Hf2ZrS5Se (Cm)
functional: LDA
remark: doubtful: it includes the strain energy of another functional's geometry
formation energy: -1.63 eV atom⁻¹